tetragonal La2Ru3IrGe4 (lanthanum ruthenium iridium germanide) (space group No. 115) by DFT (r2SCAN) → energy above hull 0.0 meV/atom, cohesive energy 5.72 eV/atom, states at Fermi level 0.40 per eV per atom, unenhanced Sommerfeld coefficient 9.5 mJ/(mol K²), density 9.40 g/cm³, formation energy with spin-orbit coupling -0.779 eV/atom
EuIr4In2Ge4 (space group I-42m) by r2SCAN, harmonic, at constant volume → harmonic heat capacity at 298 K by r2SCAN 261 J/(mol K)
tetragonal Ba2Pd4AgSb3 (barium palladium silver antimonide) (space group No. 115) by DFT (r2SCAN) → energy above hull 0.0 meV/atom, cohesive energy 3.88 eV/atom, states at Fermi level 0.47 per eV per atom, unenhanced Sommerfeld coefficient 11.0 mJ/(mol K²), density 8.13 g/cm³, formation energy with spin-orbit coupling -0.781 eV/atom
V2SnPtS7Te (space group Cm) by PBEsol+DMFT → electronic heat capacity coefficient γ 56.76 mJ/(mol K²)